Computed values

Sm₉Sb₅O₅ (P4/n, No. 85) | r2SCAN meta-GGA | Sm 5d electron count per atom (filled states): 1.8 | band center ε_5d − E_F of occupied Sm states: -3.89 eV | Sb 5s electron count per atom (filled states): 1.5 | band center ε_5s − E_F of occupied Sb states: -9.70 eV | Sb 5p electron count per atom (filled states): 3.9 | band center ε_5p − E_F of occupied Sb states: -2.75 eV
Cs2PuCl4F2 (C2/m) | r2SCAN+U | Cl 3p electron count per atom (filled states): 5.5 | Cl 3p-band center vs. VBM (occupied states): -1.23 eV | F 2p electron count per atom (filled states): 5.5 | F 2p-band center vs. VBM (occupied states): -3.25 eV
ZnCu₃La₃ (Cmcm, No. 63) | r2SCAN meta-GGA | Zn 3d electron count per atom (filled states): 9.9 | band center ε_3d − E_F of occupied Zn states: -7.20 eV
PdCuY₂O₆ (P2₁/c, No. 14) | r2SCAN+U | O 2p electron count per atom (filled states): 4.9 | O 2p-band center vs. VBM (occupied states): -2.80 eV
CuRb₄CsP₂ (P6₃/mmc, No. 194) | r2SCAN+rVV10 | P 3p electron count per atom (filled states): 4.7 | P 3p-band center vs. VBM (occupied states): -1.11 eV
Sn₃SrSb₄ (Pnma, No. 62) | r2SCAN+rVV10 | Sn 5s electron count per atom (filled states): 1.6 | band center ε_5s − E_F of occupied Sn states: -7.01 eV | Sn 5p electron count per atom (filled states): 2.3 | band center ε_5p − E_F of occupied Sn states: -3.31 eV | Sb 5s electron count per atom (filled states): 1.7 | band center ε_5s − E_F of occupied Sb states: -9.40 eV
ZnAgSr₂F₈ (P-1, No. 2) | r2SCAN meta-GGA | Ag 4d electron count per atom (filled states): 9.3 | Ag 4d-band center vs. VBM (occupied states): -2.40 eV | Zn 3d electron count per atom (filled states): 9.9 | Zn 3d-band center vs. VBM (occupied states): -3.94 eV | F 2p electron count per atom (filled states): 5.7 | F 2p-band center vs. VBM (occupied states): -2.76 eV
LaRu2In2B (P4/mmm) | r2SCAN meta-GGA | La 5d electron count per atom (filled states): 2.0 | band center ε_5d − E_F of occupied La states: -2.54 eV | La 4f electron count per atom (filled states): 0.2 | band center ε_4f − E_F of occupied La states: -1.39 eV | Ru 4d electron count per atom (filled states): 7.3 | band center ε_4d − E_F of occupied Ru states: -2.29 eV
PbCs₂Br₂F₂ (I4/mmm, No. 139) | r2SCAN+rVV10 | Br 4p electron count per atom (filled states): 5.6 | Br 4p-band center vs. VBM (occupied states): -1.32 eV | F 2p electron count per atom (filled states): 5.7 | F 2p-band center vs. VBM (occupied states): -3.36 eV
SnPd₂SrP (P4/nmm, No. 129) | r2SCAN meta-GGA | P 3p electron count per atom (filled states): 3.9 | band center ε_3p − E_F of occupied P states: -3.75 eV
InRh₂La (P4/mmm, No. 123) | r2SCAN meta-GGA | La 5d electron count per atom (filled states): 2.2 | band center ε_5d − E_F of occupied La states: -3.29 eV | La 4f electron count per atom (filled states): 0.3 | band center ε_4f − E_F of occupied La states: -2.39 eV | Rh 4d electron count per atom (filled states): 8.4 | band center ε_4d − E_F of occupied Rh states: -2.55 eV
CoFeLaGe₂ (I-4m2, No. 119) | r2SCAN meta-GGA | Co 3d electron count per atom (filled states): 7.8 | band center ε_3d − E_F of occupied Co states: -2.18 eV | Ge 4s electron count per atom (filled states): 1.4 | band center ε_4s − E_F of occupied Ge states: -9.08 eV | Ge 4p electron count per atom (filled states): 3.1 | band center ε_4p − E_F of occupied Ge states: -3.11 eV
Ga₂AgBaGe (Imm2, No. 44) | r2SCAN meta-GGA | Ga 4p electron count per atom (filled states): 2.3 | band center ε_4p − E_F of occupied Ga states: -3.15 eV | Ge 4s electron count per atom (filled states): 1.4 | band center ε_4s − E_F of occupied Ge states: -8.49 eV | Ge 4p electron count per atom (filled states): 3.2 | band center ε_4p − E_F of occupied Ge states: -2.69 eV
Sn₂SeS (Pmn2₁, No. 31) | r2SCAN+rVV10 | Sn 5s electron count per atom (filled states): 1.8 | Sn 5s-band center vs. VBM (occupied states): -5.87 eV | Sn 5p electron count per atom (filled states): 1.8 | Se 4p electron count per atom (filled states): 4.5 | Se 4p-band center vs. VBM (occupied states): -2.98 eV | S 3p electron count per atom (filled states): 4.6
SnCu₄La₂Ge₃ (P-4m2, No. 115) | r2SCAN meta-GGA | Ge 4p electron count per atom (filled states): 3.2 | band center ε_4p − E_F of occupied Ge states: -2.89 eV
TiPdZn (P63/mmc) | r2SCAN meta-GGA | Ti 3d electron count per atom (filled states): 3.0 | band center ε_3d − E_F of occupied Ti states: -1.60 eV | Pd 4d electron count per atom (filled states): 9.4 | band center ε_4d − E_F of occupied Pd states: -3.58 eV | Zn 3d electron count per atom (filled states): 9.9 | band center ε_3d − E_F of occupied Zn states: -7.31 eV
Ag₃LiF₄ (Pmn2₁, No. 31) | r2SCAN meta-GGA | Ag 4d electron count per atom (filled states): 9.9 | Ag 4d-band center vs. VBM (occupied states): -1.38 eV | F 2p electron count per atom (filled states): 5.7 | F 2p-band center vs. VBM (occupied states): -3.64 eV
Cu₃KCs₂P₂ (R-3m, No. 166) | r2SCAN+rVV10 | Cs 5p electron count per atom (filled states): 5.9 | Cs 5p-band center vs. VBM (occupied states): -9.16 eV | K 3p electron count per atom (filled states): 6.0 | K 3p-band center vs. VBM (occupied states): -15.71 eV | Cu 3d electron count per atom (filled states): 9.8 | Cu 3d-band center vs. VBM (occupied states): -2.03 eV
Al₃VSc₂ (R-3m, No. 166) | r2SCAN meta-GGA | Sc 3d electron count per atom (filled states): 1.8 | band center ε_3d − E_F of occupied Sc states: -1.42 eV | V 3d electron count per atom (filled states): 3.9 | band center ε_3d − E_F of occupied V states: -1.23 eV | Al 3p electron count per atom (filled states): 2.5 | band center ε_3p − E_F of occupied Al states: -2.83 eV
Ga₈Au₂Ni₃ (Cmmm, No. 65) | r2SCAN meta-GGA | Ga 4p electron count per atom (filled states): 2.2 | band center ε_4p − E_F of occupied Ga states: -4.30 eV
thallium aluminum molybdate (P-3m1, No. 164) | r2SCAN meta-GGA | Mo 4d electron count per atom (filled states): 3.4 | Mo 4d-band center vs. VBM (occupied states): -3.72 eV | O 2p electron count per atom (filled states): 4.8 | O 2p-band center vs. VBM (occupied states): -2.07 eV
GaPSe₂S₂ (C2, No. 5) | r2SCAN+rVV10 | Ga 4s electron count per atom (filled states): 1.0 | Ga 4s-band center vs. VBM (occupied states): -7.50 eV | Ga 4p electron count per atom (filled states): 1.7 | P 3p electron count per atom (filled states): 2.9 | Se 4p electron count per atom (filled states): 4.3 | Se 4p-band center vs. VBM (occupied states): -2.30 eV
lanthanum monoxide (I-43m, No. 217) | r2SCAN+rVV10 | La 5d electron count per atom (filled states): 1.4 | band center ε_5d − E_F of occupied La states: -3.68 eV | La 4f electron count per atom (filled states): 0.2 | band center ε_4f − E_F of occupied La states: -3.90 eV | O 2p electron count per atom (filled states): 4.7 | band center ε_2p − E_F of occupied O states: -5.07 eV
C₁₀H₇ClN₄ (P-1, No. 2) | r2SCAN+rVV10 | Cl 3p electron count per atom (filled states): 5.1 | Cl 3p-band center vs. VBM (occupied states): -2.42 eV
C₈H₂₀Br₂CoN₄O₄ (P2₁/c, No. 14) | r2SCAN+rVV10 | C 2p electron count per atom (filled states): 2.9 | C 2p-band center vs. VBM (occupied states): -5.23 eV | O 2p electron count per atom (filled states): 4.5 | O 2p-band center vs. VBM (occupied states): -4.90 eV | Br 4p electron count per atom (filled states): 5.6 | Br 4p-band center vs. VBM (occupied states): -1.57 eV
Zn₉CuMn₂ (P-1, No. 2) | r2SCAN meta-GGA | Mn 3d electron count per atom (filled states): 5.8 | band center ε_3d − E_F of occupied Mn states: -2.85 eV | Cu 3d electron count per atom (filled states): 9.8 | band center ε_3d − E_F of occupied Cu states: -3.40 eV | Zn 3d electron count per atom (filled states): 10 | band center ε_3d − E_F of occupied Zn states: -7.84 eV